Calculated properties

Crystal  Symmetry  Functional  Result
trigonal CSi3  P3m1  GFN1-xTB (tight binding)  cell volume V 65.14 Å³; number of formula units Z 1; volume per atom 16.29 Å³
monoclinic Pb5GeSi2  Cm  SevenNet-l3i5 (machine-learned potential)  conventional cell volume (16 atoms) 559.6 Å³
claudetite (arsenious oxide)  -  r2SCAN+D4  unit cell volume (20 atoms) 310.6 Å³
C16H11ClO  P1  SevenNet-l3i5+D3(BJ) (machine-learned potential)  volume of the conventional unit cell 283.5 Å³; number of formula units Z 1; volume per atom 9.776 Å³